DFT results

r2SCAN predicts that ScAlSn [Cmcm] has a shear elastic modulus of 34.3 GPa, an elastic modulus (E) of 89.5 GPa, a Poisson's ratio ν of 0.30, a density of 4.98 g/cm^3, an incompressibility K of 74.6 GPa and a universal anisotropic index of 1.9.
r²SCAN+U predicts that CuCd2P2O8 [P-1] has a formation enthalpy of -2.03 eV atom⁻¹.